Computed values

* hexagonal Gd2O3 in P-3m1: SevenNet-l3i5 (machine-learned potential) cell volume V 72.51 Å³, number of atoms in the cell 5, volume per atom 14.50 Å³
* Au3In2Ni3Pd in Cm: MACE-MPA-0 (machine-learned potential) cell volume V (Z = 2) 284.6 Å³, volume per atom 15.81 Å³
* YAgTe2 in Pmm2: MS0 cell volume V 115.2 Å³, number of atoms in the cell 4, volume per atom 28.81 Å³
* CoGaNiTa in F-43m: r2SCAN cell volume V 208.8 Å³, number of atoms in the cell 16, volume per atom 13.05 Å³
* AsRh4Sb3Ti4 in P-43m: LDA cell volume V 213.1 Å³, number of formula units Z 1, volume per atom 17.76 Å³
* F18Li3Ni4 in P321: r²SCAN+U cell volume V 261.2 Å³, number of formula units Z 1, volume per atom 10.45 Å³
* N2Se3Tb4 in C2/m: r2SCAN cell volume V 416.5 Å³, number of atoms in the cell 18, volume per atom 23.14 Å³
* Ba2BiO6Ta in Pmm2: rev-vdW-DF2 cell volume V (10 atoms) 176.6 Å³, volume per atom 17.66 Å³
* Ge2Si5Sn in R3m: r2SCAN cell volume V (hexagonal axes) 538.2 Å³, number of formula units Z 3
* AuBr3Rb4 in Cmmm: PET-OMAD-S (machine-learned potential) cell volume V 645.4 Å³, number of atoms in the cell 16
* FeLiMnO4 in Imma: PBE+U cell volume V 293.4 Å³, number of atoms in the cell 28, volume per atom 10.48 Å³
* K3O7Ta2 in I4/mmm: r2SCAN cell volume V (Z = 2) 347.3 Å³